r²SCAN predicts that Ag2Pd5Hf (space group I4/mmm, no. 139) has an EFG tensor eigenvalue V_zz for Hf of -1.98 ×10²¹ V/m², a η of the EFG at Hf of 0.00, a modulus of the hafnium nuclear quadrupole coupling e²Qq/h of 161 MHz, a highest Hf NQR frequency of 34.6 MHz, an EFG tensor eigenvalue V_zz for Ag of -0.75 ×10²¹ V/m² and a η of the EFG at Ag of 0.00.
r2SCAN+rVV10 gives glassy Al0.7P0.3O1.8 (remark: a learned potential made the glass) a harmonic lattice specific heat C_V at 100 K of 0.240 J g⁻¹ K⁻¹, a harmonic lattice specific heat C_V at 150 K of 0.402 J g⁻¹ K⁻¹, a harmonic lattice specific heat C_V at 200 K of 0.543 J g⁻¹ K⁻¹, a harmonic lattice specific heat C_V at 250 K of 0.660 J g⁻¹ K⁻¹, a harmonic lattice specific heat C_V at 300 K of 0.755 J g⁻¹ K⁻¹ and a harmonic lattice specific heat C_V at 400 K of 0.894 J g⁻¹ K⁻¹.